1. BiTaO4 (P-1), substitutional germanium impurity at the tantalum site (Ge_{Ta}) (site 1 of 2), 1 of 4 replaced: r2SCAN ΔE_sub 6.75 eV
2. C20H20N10NiO2S4 (P-1): r²SCAN+rVV10 E_hull 144 meV per atom, E_coh 4.92 eV/atom, calculated density 1.79 g/cm³